First-principles data

HgZnTe2 (P-4m2) (at 300 K) was studied in r2SCAN+rVV10, where its median free path (heat carriers) equals 13 nm, its median speed (heat carriers) equals 1.4 km/s and its median lifetime (heat carriers) equals 8.1 ps.
Pr1 Se3 Yb1 (Cmcm) (at 600 K) was studied in r2SCAN+rVV10, where its median free path (heat carriers) equals 6.1 nm, its median speed (heat carriers) equals 1.7 km/s and its median lifetime (heat carriers) equals 3.7 ps.
Within DFT-r2SCAN, Ca2 N1 Nb1 O3 (Cmc2₁) (at 600 K) is found to have a median free path (heat carriers) of 18 nm, a median speed (heat carriers) of 3.5 km/s and a median lifetime (heat carriers) of 4.9 ps.
Bi1 Rb2 Tl1 (P2₁/m) (at 300 K) was studied in r2SCAN+rVV10, where its median free path (heat carriers) equals 18 nm, its median speed (heat carriers) equals 1.1 km/s and its median lifetime (heat carriers) equals 14 ps.
luzonite-type In₀.₇₅Ga₀.₂₅As (P-43m) (at 600 K) was studied in r2SCAN+rVV10, where its median free path (heat carriers) equals 120 nm, its median speed (heat carriers) equals 2.3 km/s and its median lifetime (heat carriers) equals 53 ps.
Within DFT-r2SCAN, O6 Os1 Ru1 Sr1 (P312) (at 600 K) is found to have a median free path (heat carriers) of 10 nm, a median speed (heat carriers) of 2.2 km/s and a median lifetime (heat carriers) of 4.7 ps.
PdGaTeO6 (C2/c) (at 300 K) was studied in DFT-r2SCAN, where its median free path (heat carriers) equals 55 nm, its median speed (heat carriers) equals 3.2 km/s and its median lifetime (heat carriers) equals 16 ps.
Co1 Na1 O6 Sm1 W1 (P2₁) (at 600 K) was studied in r2SCAN+U, where its median free path (heat carriers) equals 18 nm, its median speed (heat carriers) equals 2.7 km/s and its median lifetime (heat carriers) equals 6.3 ps.